Computed values

When monoclinic Sr$_{2}$GaGeP in P2$_{1}$/m is calculated with r²SCAN + spin-orbit coupling (remark: The undoped crystal's own electrons and holes change the coefficient by 10 μV/K or more up to 10¹⁸ per cm³ at 300 K, up to 10¹⁹ at 600 K and up to 10²⁰ at 900 K, and the second set's often at heavier doping and lower temperature too. Those values hang on the gap, and on giving electrons and holes the same relaxation time. r2SCAN usually makes a gap too narrow. HSE06 gives these bands a gap of 0.39 eV), the intrinsic charge-carrier density (n$_{i}$, 300 K) is 1.2e+18 cm⁻³, the intrinsic charge-carrier density (n$_{i}$, 600 K) is 1.3e+19 cm⁻³ and the intrinsic charge-carrier density (n$_{i}$, 900 K) is 4.1e+19 cm⁻³.
When triclinic Ag$_{8}$Te$_{3}$Se in P1 is calculated with r²SCAN + spin-orbit coupling (remark: The undoped crystal's own electrons and holes change the coefficient by 10 μV/K or more up to 10¹⁹ per cm³ at 600 K and up to 10²⁰ at 900 K, and the second set's often at heavier doping and lower temperature too. Those values, of which some even have their sign reversed, hang on the gap, and on giving electrons and holes the same relaxation time. r2SCAN usually makes a gap too narrow. HSE06 gives these bands a gap of 0.56 eV), the intrinsic charge-carrier density (n$_{i}$, 300 K) is 4.3e+16 cm⁻³, the intrinsic charge-carrier density (n$_{i}$, 600 K) is 2.2e+18 cm⁻³ and the intrinsic charge-carrier density (n$_{i}$, 900 K) is 1e+19 cm⁻³.
When Rb2AgVS4 in Fddd is calculated with r²SCAN + spin-orbit coupling, the intrinsic charge-carrier density (n$_{i}$, 900 K) is 5.7e+16 cm⁻³.
When cubic HoN in Fm$\bar{3}$m is calculated with HSE06 hybrid DFT, the intrinsic charge-carrier density (n$_{i}$, 600 K) is 9.6e+15 cm⁻³ and the intrinsic charge-carrier density (n$_{i}$, 900 K) is 3.3e+17 cm⁻³.
We ran HSE06 + spin-orbit coupling on Cu2SiSe2S in Cmc21 and found that its intrinsic charge-carrier density (n$_{i}$, 900 K) is 1.3e+15 cm⁻³.
We ran HSE06 hybrid DFT on Pt3DyB in P4mm and found that its intrinsic charge-carrier density (n$_{i}$, 300 K) is 2.8e+21 cm⁻³, its intrinsic charge-carrier density (n$_{i}$, 600 K) is 2.8e+21 cm⁻³ and its intrinsic charge-carrier density (n$_{i}$, 900 K) is 2.8e+21 cm⁻³.
When Sc4Se5S in C2/m is calculated with r²SCAN + spin-orbit coupling (remark: The undoped crystal's own electrons and holes change the coefficient by 10 μV/K or more up to 10²⁰ per cm³ at 300 K, up to 10²⁰ at 600 K and up to 10²¹ at 900 K, and the second set's often at heavier doping and lower temperature too. Those values, of which some even have their sign reversed, hang on the overlap, and on giving electrons and holes the same relaxation time. r2SCAN can close a real gap. HSE06 gives these bands a gap of 0.40 eV), the intrinsic charge-carrier density (n$_{i}$, 300 K) is 4.1e+19 cm⁻³, the intrinsic charge-carrier density (n$_{i}$, 600 K) is 7.9e+19 cm⁻³ and the intrinsic charge-carrier density (n$_{i}$, 900 K) is 1.3e+20 cm⁻³.
When tetragonal TaN in I4$_{1}$md is calculated with HSE06 + spin-orbit coupling, the intrinsic charge-carrier density (n$_{i}$, 600 K) is 2.5e+16 cm⁻³ and the intrinsic charge-carrier density (n$_{i}$, 900 K) is 5.8e+17 cm⁻³.